compound & space group & method & remark & result \\
\hline
MoCa₃O₅ & P2₁, monoclinic & r2SCAN & - & volume of the conventional unit cell 250.2 Å³; number of atoms in the cell 18 \\
GaCdAgTe₃ & I4̄2d, tetragonal & r2SCAN & - & conventional cell volume (Z = 8) 1545 Å³ \\
ordered Hg₀.₂Zn₀.₈S₀.₂Te₀.₈ & I4̄, tetragonal & Stillinger-Weber (force field) & - & unit cell volume (20 atoms) 549.2 Å³; volume per atom 27.46 Å³ \\
RuAu & P-3m1 & HSE06 & - & volume of the unit cell 61.94 Å³; number of atoms in the cell 4; volume per atom 15.48 Å³ \\
Al₂Nb & Cmmm, orthorhombic & r2SCAN & - & conventional cell volume (Z = 4) 193.2 Å³ \\
AgFeP & P-62m & PET-OMat-S (machine-learned potential) & - & unit cell volume (Z = 3) 134.6 Å³ \\
Fe3RhN & Pm-3m & PBEsol & doubtful & unit cell volume (Z = 1) 54.64 Å³ \\
MgHf₅ & P4/mmm, tetragonal & PBEsol & - & cell volume 130.3 Å³; number of formula units Z 1 \\
SrLaAu2P2 & P-3m1 & r2SCAN & - & unit cell volume 137.1 Å³; number of atoms in the cell 6 \\
β-cristobalite silica & I4̄2d, tetragonal & PBEsol & - & volume of the conventional unit cell 182.0 Å³; number of formula units Z 4; volume per atom 15.17 Å³ \\
Sn₄CGe₃ & Amm2, orthorhombic & HSE06 & - & cell volume V (16 atoms) 409.5 Å³; volume per atom 25.59 Å³ \\
Zn₃Li₄Na₃Cl₁₃ & P6₃, hexagonal & r2SCAN & - & cell volume V (46 atoms) 1088 Å³ \\
SiGeC₁₄ & Imm2, orthorhombic & PBE & - & unit cell volume 227.5 Å³; number of formula units Z 2 \\
Ga₂InAl₃Sb₆ & P1, triclinic & PBE & - & unit cell volume 372.9 Å³; number of formula units Z 1 \\
C12H14BN & P1 & r2SCAN+D4 & - & unit-cell volume 259.6 Å³; number of atoms in the cell 28 \\
HfZrNb2N4 & Pmm2 & PBEsol & - & cell volume V (8 atoms) 87.62 Å³ \\
Al₁₀Fe₂Y & Cmcm, orthorhombic & r2SCAN & - & conventional cell volume (Z = 4) 798.2 Å³; volume per atom 15.35 Å³ \\
B2 nickel monoaluminide & Pm3̄m, cubic & PBEsol & - & unit cell volume 23.47 Å³; number of atoms in the cell 2 \\
ordered Rb₀.₂₅K₀.₇₅Na₀.₅Li₀.₅Te & Fmm2, orthorhombic & HSE06 & - & unit cell volume (48 atoms) 1607 Å³ \\
VZnSm₂O₆ & P4/mmm, tetragonal & PBEsol & - & conventional cell volume 113.5 Å³; number of formula units Z 1 \\
Cd₄Se₃Te & Amm2, orthorhombic & Stillinger-Weber (force field) & - & unit cell volume 466.9 Å³; number of formula units Z 2 \\
In₅NiPd₆ & Immm, orthorhombic & PET-OMat-S (machine-learned potential) & - & volume of the unit cell (Z = 2) 413.8 Å³ \\
Ga5NPAs3 & Cm & PBEsol & - & cell volume (20 atoms) 388.3 Å³ \\
Mg₃S₂Te & P31m, trigonal & PET-MAD-S 1.6 (machine-learned potential) & - & unit cell volume 311.2 Å³; number of formula units Z 2; volume per atom 25.93 Å³ \\
PtNbSi & P4/nmm, tetragonal & TPSS & - & unit cell volume 93.02 Å³; number of formula units Z 2 \\
Rh2MnAl & P4/mmm & HSE06 & - & volume of the conventional unit cell 54.97 Å³; number of atoms in the cell 4 \\
ordered Sc₀.₈Al₀.₂N & Immm, orthorhombic & PBEsol & - & volume of the unit cell 212.7 Å³; number of atoms in the cell 20 \\
Os₂WC₂ & P6₃/mmc, hexagonal & r2SCAN & - & unit cell volume (10 atoms) 109.7 Å³ \\
Sr6Bi2AsP & P21/c & r2SCAN+rVV10 & - & cell volume 750.6 Å³; number of formula units Z 2 \\
Cu6BiSbTe8 & Amm2 & PBEsol & - & unit cell volume (32 atoms) 878.7 Å³ \\
RbTaO3 & Pm-3m & r2SCAN & - & cell volume V 65.58 Å³; number of formula units Z 1 \\
Hg3ZnSe3Te & Pm & r2SCAN & - & unit cell volume 233.6 Å³; number of atoms in the cell 8; volume per atom 29.19 Å³ \\